First-principles data

## Ac2InSe4I (Pbam)
r²SCAN results
formation energy: -1.69 eV per atom

## NaLiCO3 (P-6)
r²SCAN results
formation energy: -1.95 eV per atom

## Ra2SiS4 (C2/m)
r2SCANh results
calculated direct band gap: 4.07 eV
bandgap calculated with spin–orbit coupling (SOC): 3.88 eV
mass per unit volume: 5.04 g/cm^3
E_hull (compound itself excluded from the hull): 55 meV atom⁻¹

## LiFeS2 (Pna21)
r2SCAN+rVV10 results
calculated direct band gap: 1.49 eV

## CuGaSe2, doped with 10^19 cm⁻³ Mg, grown at 400 °C with anion share 1 and copper share 0.1
VASP (PBEsol with hybrid band edges) results
log₁₀(p/cm⁻³): 16.03

## Rb2Mo2OBr6 (I4/mmm)
r2SCAN+U+rVV10 results
calculated direct band gap: 1.06 eV

## TaNiIr (Imm2)
r²SCAN results
bulk modulus B: 269 GPa

## Zr2TlN (P63/mmc)
r2SCAN+rVV10 results
mass per unit volume: 9.50 g/cm^3
E_hull (compound itself excluded from the hull): -33 meV atom⁻¹
E_coh per atom: 5.95 eV per atom
total density of states (TDOS) at EF: 0.42 per eV per atom
experiment: density = 9.6 g/cm³ (M2AX (211 MAX phase), theoretical density from lattice parameters)

## SnSb2 (P-3m1), wavelength: 300, thickness: 10
PBEsol, for the best-conducting or the mean polarisation results
lowest plasmon energy (best-conducting or mean polarization): 4.67 eV

## TaV3Re4 (Im-3m)
r²SCAN results
mass per unit volume: 15.49 g/cm^3
E_hull (compound itself excluded from the hull): 51 meV atom⁻¹
E_coh per atom: 6.92 eV per atom
total density of states (TDOS) at EF: 0.34 per eV per atom

## Sc3Sn (Pm-3n)
r²SCAN results
mass per unit volume: 4.59 g/cm^3
E_hull (compound itself excluded from the hull): 63 meV atom⁻¹
E_coh per atom: 4.28 eV per atom
total density of states (TDOS) at EF: 0.70 per eV per atom

## Pb3Ir2Te3 (R-3)
r2SCAN+rVV10 results
mass per unit volume: 10.51 g/cm^3
E_hull (compound itself excluded from the hull): 106 meV atom⁻¹
E_coh per atom: 4.26 eV per atom
total density of states (TDOS) at EF: 0.00 per eV per atom

## half-Heusler LiMgBi (F-43m)
PBE results
mean atomic volume: 26.4 Å³/atom

## K4ZnP2 (R-3m)
G₀W₀@r2SCAN (with r2SCAN's spin-orbit coupling added) results
calculated minimum direct band gap (G0W0+SOC): 2.25 eV
calculated Eg,dir − Eg (G0W0+SOC): 0.06 eV

## W4Os3B3 (P63mc), spin-restricted
r²SCAN results
mean atomic volume: 12.2 Å³/atom

## BaPdF6 (R-3m)
HSE06 results
calculated direct band gap: 4.36 eV